* monoclinic boron monosulfide (P2/m): DFT-HSE06 calculated least direct gap 4.05 eV
* trigonal LiInMo3O8 (P3m1), Li_In defect: r2SCAN with HSE06 band edges (remark: further charges may be stable) transition level above valence band (-1/-2) 1.00 eV, transition level below conduction band (-1/-2) 1.68 eV
* tetragonal Mg3Y4Ga (P4/mmm), biaxially strained by +4.5% in the (001) plane, cell otherwise fixed: PET-OMat-S (machine-learned potential) energy relative to the unstrained cell 30.48 meV/atom, mean in-plane stress, positive in tension 3.865 GPa
* Fm-3m CoSi2(110) on Fd-3m Ge(100): r2SCAN+rVV10 shortest distance across 2.19 Å, interface dipole 0.679 eV
* triclinic C8H11NO7 (P-1): r2SCAN+rVV10 elastic constant (C44) 35.1 GPa, elastic constant (C55) 4.8 GPa, elastic constant (C66) 5.2 GPa, elastic constant (C14) -3.1 GPa, elastic constant (C15) -0.1 GPa, elastic constant (C16) 1.5 GPa
* tetragonal Ta3Mo2Ir (P4/mmm): DFT-r2SCAN reflectance (450 nm) 59 %, reflectance (550 nm) 63 %, reflectance (633 nm) 64 %, reflectance (650 nm) 65 %
* CaS3O10 (P21/c): DFT-r2SCAN (remark: without LO-TO splitting) highest zone-center phonon frequency 1403 cm⁻¹
* hexagonal W2MoTe2Se4 (P-6m2): r2SCAN+rVV10 shifted to the HSE06 gap refractive index at long wavelengths 3.59, electronic permittivity 12.9, refractive index at 589 nm 4.00, birefringence at long wavelengths 0.777, birefringence at 589 nm 0.829, onset of direct absorption at 1 per μm 1.64 eV